First-principles data

At the DFT (r2SCAN) level, Ba(O2)3 [C2/c] shows an effective hole mass parallel to b of 3.5 m_0, a hole effective mass along a direction 6° from [10−1] of 4.8 m_0 and a hole effective mass along a direction 8° from [101] of 10 m_0.

According to r²SCAN+rVV10, PbAuF4 [P-1] has a hole effective mass along a direction 14° from [101] of 1.1 m_0, a hole effective mass at 8° from the normal to the ac plane of 3.0 m_0 and a hole effective mass along a direction 15° from [10−1] of 5.5 m_0.

According to DFT (r2SCAN), Pb2UO5 [C2/c] has a hole effective mass at 7° from the normal to the bc plane of 1.4 m_0, a hole effective mass mh* at 7° from [001] of 3.1 m_0 and an effective hole mass parallel to b of 3.1 m_0.

According to r²SCAN+U+rVV10, BeCoI4 [I-4] has a hole effective mass in the ab plane of 2.9 m_0 and an effective mass of holes in the c direction of 2.1 m_0.

At the r²SCAN+U level, ZnTiSn(PO4)3 [R3c] shows a hole effective mass in the ab plane of 45 m_0 and an effective mass of holes in the c direction of 37 m_0.

According to DFT (r2SCAN), Er4Si2O7S3 [I4_1/amd] has a hole effective mass in the ab plane of 1.9 m_0 and an effective mass of holes in the c direction of 1.8 m_0.

At the r²SCAN+U level, BaFeO4 [Pnma] shows an effective mass of holes in the c direction of 3.3 m_0 and an effective hole mass parallel to b of 4.4 m_0.

According to r²SCAN+rVV10, C14H12BrClOS [P1] has an effective hole mass along a direction 24° from the a axis of 11 m_0, a hole effective mass along a direction 11° from [11−1] of 18 m_0 and a hole effective mass along a direction 6° from [1−1−1] of 27 m_0.

According to DFT (r2SCAN), TlCuGaF6 [C2] has a hole effective mass along a direction 7° from [10−1] of 26 m_0.

At the r²SCAN+rVV10 level, C4H8Br4STe [P-1] shows a hole effective mass mh* at 10° from [001] of 0.90 m_0, an effective hole mass along a direction 14° from the a axis of 2.1 m_0 and a hole effective mass at 6° from the normal to the ac plane of 7.6 m_0.

At the DFT (r2SCAN) level, Na7Ga2P5 [P2_1/m] shows a hole effective mass at 10° from the normal to the bc plane of 0.61 m_0, an effective hole mass parallel to b of 1.1 m_0 and a hole effective mass mh* at 10° from [001] of 6.7 m_0.

According to DFT (r2SCAN), Mg2SbO2(AsO4) [Cmcm] has a hole eff. mass (a direction) of 1.9 m_0, an effective mass of holes in the c direction of 4.2 m_0 and an effective hole mass parallel to b of 13 m_0.

According to DFT (r2SCAN), CuV2O6 [P-1] has an effective mass of holes at 9° to the b-axis of 2.4 m_0, a hole mass 21° off the ab-plane normal of 9.5 m_0 and a hole effective mass at 22° from the normal to the bc plane of 17 m_0.

At the DFT (r2SCAN) level, protoenstatite (MgSiO3) shows an effective mass of holes in the c direction of 2.1 m_0, a hole eff. mass (a direction) of 8.3 m_0 and an effective hole mass parallel to b of 20 m_0.

At the r²SCAN+rVV10 level, C9H11CdClN6O [P-1] shows a hole mass 10° off the ab-plane normal of 16 m_0 and an effective hole mass along a direction 17° from the a axis of 43 m_0.

According to r²SCAN+rVV10, NaTlCl2 [R-3m] has a hole effective mass in the ab plane of 2.3 m_0 and an effective mass of holes in the c direction of 0.44 m_0.